r2SCAN meta-GGA predicts that TlCuPSe3 (P21/c, #14) has an electron density of states mass of 1.1 m_e, an effective density of conduction states at 300 K of 2.9e+19 per cm³, a distance to the next conduction band of 0.00 eV, a hole mass of 2.5 m_e, a hole density of states mass of 5.1 m_e and an effective density of valence states at 300 K of 2.9e+20 per cm³. r2SCAN meta-GGA gives Nb7Ru6B8 (P6/m, #175) a phonon energy below which half of the resistivity at 77 K lies of 20 meV. r2SCAN with HSE06 band edges predicts that TiIr on ZnO(10-10) (remark: this method failed its lab check) has an electron barrier of 0.04 eV and a hole barrier of 2.46 eV. rev-vdW-DF2 gives TaMoRu3Ir3 (P-6m2, #187) a volume of 14.5 Å³ per atom. vdW-DF-cx gives Ti4RuCu3 (P4mm, #99) (remark: doubtful: it includes the strain energy of another functional's geometry) a formation energy of -0.15 eV per atom. r2SCAN+rVV10 gives TiRh (P4/mmm, #123) (remark: the magnetic order is undecided) a largest atomic moment of 0.27 μB, a magnetisation of 0.00 T, a size of the spin polarisation at Fermi level of 0.00 % and a lead of parallel spins over the best other order of -2 meV per magnetic atom. r2SCAN+rVV10 gives C14H10N2O5 (P21, #4) an electrons per atom (filled shells, C 2p) of 2.7, a band centre from the valence band top (filled shells, C 2p) of -4.70 eV, an electrons per atom (filled shells, H 1s) of 0.6, a band centre from the valence band top (filled shells, H 1s) of -5.89 eV, an electrons per atom (filled shells, O 2p) of 4.5 and a band centre from the valence band top (filled shells, O 2p) of -3.64 eV. PET-MAD-S 1.6 (machine-learned potential) predicts that CsClF2 (Pnnm, #58) has a volume of 26.3 Å³ per atom. r2SCAN meta-GGA predicts that Sc2Zn5Sn (Cmcm, #63) has a wavelength (dip in reflectance) of 500 nm and a reflectance (dip in reflectance) of 48 %. r2SCAN meta-GGA predicts that Ta4Nb4W (I4/mmm, #139) has a shear modulus of 55.5 GPa, a Young's modulus of 152 GPa, a Poisson ratio of 0.37, a density of 13.3 g/cm³, a hydrostatic bulk modulus of 201 GPa and a universal anisotropy index of 0.40. r2SCAN+U predicts that Np(BF4)3 (P63/m, #176) has a site moments (Np) of 3.57 μB. DFT (PBEsol) gives W_Mo in Zr6MoAg (C2/m, #12) (1 in every 4 substituted) a density of states within about 0.4 eV of the Fermi level of 1.052 states/eV per atom. HSE06 hybrid DFT gives SrAu2O4 (I41/a) an electronic permittivity of 5.34, a refractive index of 2.31, a birefringence of 0.319, a reflectance below the gap of 0.157 and an electronic polarisability of 13.9 Å³ per formula unit. HISS predicts that Li4H16PN3C4O12 (P1, #1) has a computed smallest direct gap of 8.200 eV. r2SCAN meta-GGA gives CuAm3GeS7 (P63, #173) a band centre from the Fermi level (filled shells, Ge 4s) of -10.30 eV, an electrons per atom (filled shells, Ge 4p) of 2.1, an electrons per atom (filled shells, S 3p) of 4.5 and a band centre from the Fermi level (filled shells, S 3p) of -2.87 eV. r2SCAN meta-GGA predicts that Ba3Au3Zn (C2/m) has an electrons per atom (filled shells, Ba 5p) of 6.0, a band centre from the Fermi level (filled shells, Ba 5p) of -14.23 eV, an electrons per atom (filled shells, Au 5d) of 9.8, a band centre from the Fermi level (filled shells, Au 5d) of -4.62 eV, an electrons per atom (filled shells, Zn 3d) of 10 and a band centre from the Fermi level (filled shells, Zn 3d) of -7.66 eV.